In0.6875Ga0.3125As0.875Sb0.125/In0.0625Al0.25Ga0.6875Sb on InAs(001) by HSE06+SOC => electron barrier from the first layer into the second 1.050 eV, calculated second layer's gap 0.860 eV
In₀.₇₅Al₀.₂₅As₀.₆₂₅P₀.₃₇₅/InP on InP(110) by HSE06+SOC => electron barrier from the first layer into the second -0.057 eV, hole barrier from the first layer into the second 0.202 eV, calculated first layer's gap 1.239 eV, calculated second layer's gap 1.384 eV
ZnₓCd₁₋ₓTe (x = 0.75)/CdS₁₋ₓSeₓ (x = 0.6875) on GaSb(001) by HSE06+SOC => electron barrier from the first layer into the second -1.124 eV, hole barrier from the first layer into the second 0.906 eV, calculated first layer's gap 1.725 eV, calculated second layer's gap 1.507 eV